BaCuSi2P3 in P21/m, Na substituting for Ba, 1 in 6; r²SCAN (remark: doubtful); substitutional energy: 2.7 eV
Au1 Cu4 In1 in F-43m, cubic, Pb_In, substituted fraction x = 1/4; r²SCAN; substitutional energy: 0.8 eV
Mn1 P2 Ti6 in P31m, trigonal, W_Ti (12-fold site), substituted fraction x = 1/18; r2SCAN-L (remark: doubtful: it includes the strain energy of another functional's geometry); substitutional energy: 0.4 eV
F7 In3 Se1, Cl_F (site 1 of 3) in a sheet, substituted fraction x = 1/21; r²SCAN; substitutional energy: 1.5 eV
Bi2 O12 S3 in C2/c, monoclinic, Sb_Bi, substituted fraction x = 1/4; HSE06; substitutional energy: 0.7 eV
ordered Hf0.5Zr0.5SnS4 in C2/m, monoclinic, Br_S (next to 1 Hf, 1 Sn and 1 Zr), substituted fraction x = 1/32; r2SCAN+D3(BJ) (remark: doubtful: it includes the strain energy of another functional's geometry); substitutional energy: -0.6 eV
Sn2Ge4Te7 in R-3m, In substituting for Ge (site 2 of 2), 1 in 16; BEEF-vdW (remark: doubtful: it includes the strain energy of another functional's geometry); substitutional energy: -0.4 eV
Ca1 F6 Ni1 in R-3, rhombohedral, O_F, substituted fraction x = 1/24; WC (remark: doubtful: it includes the strain energy of another functional's geometry); substitutional energy: 2.9 eV
ordered RhGa0.25Al0.75 in P4/mmm, tetragonal, Ru_Rh, substituted fraction x = 1/16; PET-OMAD-S (machine-learned potential); substitutional energy: 0.5 eV
ordered Sn0.75Ge0.25S0.25Se1.75 in P3m1, trigonal, Bi_Se (site 6 of 7), substituted fraction x = 1/21; PET-OMat-S+D3(BJ) (machine-learned potential); substitutional energy: 1.0 eV
Pt5Cu4 in P1, Zn substituting for Cu (site 1 of 4), 1 in 16; PBEsol; substitutional energy: -0.7 eV
Be3 Te4 Zn1 in P-43m, cubic, S_Te, substituted fraction x = 1/32; r²SCAN; substitutional energy: -0.8 eV
CdSiSb2 in I-42d, Ga substituting for Si, 1 in 8; r²SCAN (remark: doubtful); substitutional energy: -0.4 eV
F1 H2 O1 Rb1 in Pnma, orthorhombic, Cl_F, substituted fraction x = 1/8; PBEsol+D3 (remark: doubtful: it includes the strain energy of another functional's geometry); substitutional energy: 2.1 eV
Ge4 Pt3 Ru1 Sr2 in P-4m2, tetragonal, Ag_Pt (4-fold site), substituted fraction x = 1/9; HSE06; substitutional energy: 2.2 eV
In1 Pt5 in P-62m, hexagonal, Fe_Pt (next to 2 In and 10 Pt), substituted fraction x = 1/30; HSE06 (remark: doubtful: it includes the strain energy of another functional's geometry); substitutional energy: -1.3 eV
Ga1 In1 N3 Sc1 in Cc, monoclinic, Cd_Sc, substituted fraction x = 1/6; BLYP (remark: doubtful: it includes the strain energy of another functional's geometry); substitutional energy: 5.9 eV
ordered Sc0.25In0.25Al0.5N in Pmm2, orthorhombic, Zn_Al (site 1 of 2), substituted fraction x = 1/8; MACE-MPA-0 (machine-learned potential); substitutional energy: 3.0 eV
Sr3GaSb3 in P21/c, Si substituting for Ga (site 1 of 2), 1 in 8; BLYP (remark: doubtful: it includes the strain energy of another functional's geometry); substitutional energy: 1.3 eV
S1 Sc1 Zr1 in P4/nmm, tetragonal, Sb_Sc, substituted fraction x = 1/8; LDA (remark: doubtful: it includes the strain energy of another functional's geometry); substitutional energy: 2.0 eV
Cu3 Nb1 S3 Se1 in R3m, rhombohedral, P_Se, substituted fraction x = 1/4; LDA (remark: doubtful: it includes the strain energy of another functional's geometry); substitutional energy: 1.7 eV
Ni7 Sn1 in P-6m2, hexagonal, Au_Ni (site 1 of 3), substituted fraction x = 1/21; PET-OMat-S (machine-learned potential); substitutional energy: -0.1 eV
CsLi2BiBr6 in R-3, Na substituting for Li, 1 in 6; PBEsol; substitutional energy: 0.0 eV
ordered In0.6Ga0.4As0.8Sb0.2 in R3m, rhombohedral, Zn_Ga (site 2 of 2), substituted fraction x = 1/8; MACE-MPA-0 (machine-learned potential); substitutional energy: 0.0 eV